{"compound": "Cmcm TaB(111) on R-3c LaAlO3(10-14)", "method": "r2SCAN+rVV10", "shortest interfacial contact distance [Å]": 2.00, "interface dipole [eV]": 0.87}
{"compound": "RbTaO₃ (rubidium tantalate)", "space_group": "Cmmm", "method": "SevenNet-0+D3(BJ) (machine-learned potential)", "remark": "without LO-TO splitting", "highest phonon wavenumber at q = 0 (without LO–TO splitting) [cm^-1]": 753}
{"compound": "TaNbTe₄", "space_group": "P-6m2", "method": "r2SCAN+rVV10", "nearest-neighbour Ta–Te distance [Å]": 2.80, "nearest-neighbour Nb–Te distance [Å]": 2.81}
{"compound": "Sr2CaMnO6", "space_group": "Pm", "method": "r2SCAN+U", "O–O nearest-neighbor distance [Å]": 1.46, "nearest-neighbour Mn–O distance [Å]": 1.77, "nearest-neighbour Ca–O distance [Å]": 2.15, "nearest-neighbour Sr–O distance [Å]": 2.55}
{"compound": "Be₄B–SiGe (100) interface", "method": "r2SCAN", "interface energy [J/m2]": 1.80}
{"compound": "ZrSiTe", "space_group": "P4/nmm", "method": "r2SCAN", "E_f [eV per atom]": -0.9}
{"compound": "Hf₄N₅", "space_group": "I4/m", "method": "r2SCAN", "unscreened Drude ħω_p [eV]": 3.74, "minimum principal-axis bare plasma energy ħω_p,min [eV]": 3.58, "energy of the lowest plasmon mode [eV]": 1.58, "transparency window width above the plasmon energy [eV]": 0.76, "solar absorptivity of the opaque material [%]": 62, "daylight transmittance of a 10 nm film [%]": 78}
{"compound": "Rb4La3NpSe8", "space_group": "R-3m", "method": "r2SCAN+rVV10", "unsigned on-site spin magnetic moment (Np, w/ SOC) [μB]": 3.60, "total ms (with SOC) [μB per formula unit]": 3.88}
{"compound": "RbO₂Cl", "space_group": "Cmcm", "system": "+3.6% shear strain between [001] and [100]", "method": "r2SCAN", "min. optical phonon freq. at Γ (imag. as negative) [cm^-1]": 23.94, "direction-averaged optical dielectric constant": 2.455, "zero-frequency electronic refractive index (directional average)": 1.567}
{"compound": "a-Zr₀.₅₄Y₀.₄₆O₁.₆₄N₀.₀₈₆", "method": "r2SCAN with HSE06's shift", "remark": "a learned potential made the glass", "calculated Tauc optical gap [eV]": 4.486, "n (λ = 633 nm)": 2.112}
{"compound": "Fe₅B₆", "space_group": "Cmmm", "method": "r2SCAN", "density ρ [g/cm3]": 6.60, "formation energy ΔEcp relative to the most competing phases [meV/atom]": 54, "cohesive energy Ec [eV per atom]": 5.68, "electronic DOS g(EF) [per eV per atom]": 0.47}
{"compound": "BaPt₃Ga₄", "space_group": "P4/mmm", "method": "r2SCAN", "hyperbolic bandwidth [eV]": 0.00, "mean imaginary dielectric constant ε₂ due to interband transitions at wavelengths of 800 to 2500 nm": 38}
{"compound": "Sr₃Ta₆Si₄O₂₆", "space_group": "P-62m", "system": "at 300 K", "method": "r2SCAN", "lattice thermal conductivity κL [W/m-K]": 1.5, "lattice thermal conductivity without isotope scattering [W/m-K]": 1.5, "polycrystalline lattice thermal conductivity (100 nm grain size) [W/m-K]": 1.4, "thermal diffusivity α (lattice only) [mm²/s]": 0.66, "CV/V [MJ/(m³ K)]": 2.21, "anharmonic phonon linewidth as a percentage of phonon frequency (weighted by heat capacity)": 5.8}
{"compound": "a-(Al₂O₃)₀.₄₀₈(HfO₂)₀.₅₂₁(TiO₂)₀.₀₇", "method": "r2SCAN+rVV10", "remark": "a learned potential made the glass", "density ρ [g/cm3]": 5.939, "modulus of elasticity [GPa]": 148.419, "mean coordination of the cations": 5.286, "average bond length d_avg [Å]": 1.946, "energy of formation [eV per atom]": -3.415}
{"compound": "Ir₂Ge₃", "space_group": "P6₃/mmc", "method": "r2SCAN", "density ρ [g/cm3]": 11.93, "formation energy ΔEcp relative to the most competing phases [meV/atom]": 78, "cohesive energy Ec [eV per atom]": 5.42, "electronic DOS g(EF) [per eV per atom]": 0.29}
{"compound": "Hf₂TiN₃", "space_group": "I4/mmm", "method": "LDA", "volume [Å³/atom]": 11}